* Cu3 Ti2 (space group P4/nmm), (101) slab, top layer half a layer of Cu, then TiCu: r2SCAN meta-GGA work function 3.76 eV
* Rh4 Sc1 Si2 (space group Pnma), (111) slab: r2SCAN meta-GGA work function 4.03 eV
* Ga3 Zr2 (space group Fdd2), (100) slab, top layer ZrGa, then Ga: r2SCAN meta-GGA work function 3.87 eV
* Sc3MgC4 (space group Immm), (110) surface: r2SCAN meta-GGA work function 3.29 eV
* Au2 Na2 Sn1 (space group C2/c), (11-1) slab: r2SCAN meta-GGA work function 3.42 eV
* Ge2 Hf1 Rh3 (space group P6$_{3}$/mmc), (10-10) slab, 3.7 Å thick film: r2SCAN meta-GGA work function 4.59 eV
* Re1 W2 (space group C2/m), (11-2) slab: r2SCAN meta-GGA work function 4.78 eV
* Al1 Mg3 Rh4 (space group I4$_{1}$/amd), (110) slab: r2SCAN meta-GGA work function 4.39 eV
* dinickel phosphide (Ni$_{2}$P) (space group P-62m), (10-11) slab, without spin polarization: r2SCAN meta-GGA work function 4.76 eV
* Au3 In3 Pd2 (space group P-62m), (0001) slab: RPBE work function 4.10 eV
* B4 Fe2 Ti1 (space group Immm), (001) slab: r2SCAN meta-GGA work function 4.06 eV
* ScFe4Al8 (space group I4/mmm), (100) surface, ending in ScAl4 over Al: r2SCAN meta-GGA work function 4.45 eV
* Ba1 Pt1 Si1 (space group P2$_{1}$3), (110) slab: r2SCAN meta-GGA work function 2.08 eV
* vanadium(III) fluoride (VF$_{3}$), 2D sheet: DFT (PBEsol) work function 5.67 eV
* Au1 H3 Ti3 (space group Pm-3n), (110) slab, top layer TiH, then TiH and TiH: r2SCAN meta-GGA work function 3.28 eV
* Fe1 Ge3 Mn4 (space group P-31m), (11-22) slab: r2SCAN meta-GGA work function 4.32 eV
* Ni2 Sn1 Tb2 (space group P4/mbm), (110) slab, top layer half a layer of Sn, then Tb: r2SCAN meta-GGA work function 3.90 eV
* Hg8In (space group I4/mmm), (100) surface: r2SCAN+rVV10 work function 4.48 eV
* Al1 Cu1 Pt1, (110)-oriented slab, ~8 Å thick, outermost Cu replaced by Ni: HSE06 hybrid DFT work function 4.60 eV
* ScTaN2 (space group P63/mmc), (0001) surface: r2SCAN meta-GGA work function 3.47 eV
* Ba4Nb14O23 (space group Cmmm), (110) surface, ending in O over O, Ba and NbO: r2SCAN meta-GGA work function 3.35 eV
* Pd2Zn (space group Pnma), (101) surface: r2SCAN meta-GGA work function 4.65 eV
* Co1 Ge1 Zr1 (space group Pnma), (010) slab, 3.9 Å thick film: DFT (PBEsol) work function 4.40 eV
* Pd2 Ti1 Zn1 (space group Fm-3m), (211) slab: DFT (PBEsol) work function 4.18 eV
* As1 S1 Sc1 (space group Cmcm), (130) slab: r2SCAN meta-GGA work function 4.85 eV
* Co3GaGe2 (space group P6/mmm), (10-10) surface, ending in CoGa over Ge: r2SCAN meta-GGA work function 4.47 eV
* Bi1 Ta1 Ti2, (110)-oriented slab, film thickness ~12 Å: SOGGA work function 4.17 eV
* N4 Ta1 Ti4 (space group I4/m), (001) slab, top layer N4 Ta1 Ti4, then N4 Ta1 Ti4: r2SCAN meta-GGA work function 2.93 eV
* La3 Sr1 Te4 (space group Cmmm), (110) slab, top layer half a layer of SrLa, then 2 Te: r2SCAN+rVV10 work function 2.95 eV
* N4 Sc1 Zr5 (space group C2/m), (11-2) slab: r2SCAN meta-GGA work function 3.15 eV
* Cu8Sn (space group I4/mmm), (110) surface, 11.0 Å film: MS-B86bl work function 4.37 eV
* N8 Sc3 Ti5 (space group R-3m), (0001) slab, top layer half a layer of Ti, then 4 N: r2SCAN meta-GGA work function 3.69 eV